compound	symmetry	functional	result
VPt6Pd	#123	MACE-MPA-0 (machine-learned potential)	unit cell volume 122.2 Å³; number of atoms in the cell 8
Sr6AsP2At3	C2/m	LAK	unit cell volume 896.8 Å³; number of formula units Z 2; volume per atom 37.37 Å³
BaPdSn2	Cmcm	GGA-PBEsol	unit cell volume 434.2 Å³; number of formula units Z 4; volume per atom 27.14 Å³
PbSbNO2	#46	GGA-PBEsol	unit cell volume (Z = 4) 268.4 Å³
Pd5Cu	#123	r2SCAN meta-GGA	unit cell volume 86.57 Å³; number of formula units Z 1
B20 CoSi	-	rev-vdW-DF2	unit cell volume 86.26 Å³; number of atoms in the cell 8
HfZn3	P63/mmc	MACE-MPA-0 (machine-learned potential)	unit cell volume (Z = 2) 128.3 Å³
YPdGeSi	Cmcm	r2SCAN meta-GGA	unit cell volume 298.4 Å³; number of formula units Z 4; volume per atom 18.65 Å³
CaO	-	rVV10	unit cell volume (Z = 4) 112.4 Å³
half-Heusler HfCoBi	F-43m	r2SCAN meta-GGA	unit cell volume 232.7 Å³; number of atoms in the cell 12
TiNi5Sb	P4/mmm	PET-OMat-S (machine-learned potential)	unit cell volume (Z = 1) 94.40 Å³
L12 CrPt3	-	r2SCAN meta-GGA	unit cell volume (Z = 1) 60.00 Å³
clausthalite (PbSe)	-	GGA-PBE	unit cell volume 239.3 Å³; number of formula units Z 4
C5H4N2O2	P21/m	optB88-vdW	unit cell volume 250.1 Å³; number of formula units Z 2
AlSb	-	r2SCAN+D3(BJ)	unit cell volume (Z = 4) 233.0 Å³; volume per atom 29.13 Å³
zinc-blende SiGe	F-43m	optB86b-vdW	unit cell volume 175.6 Å³; number of formula units Z 4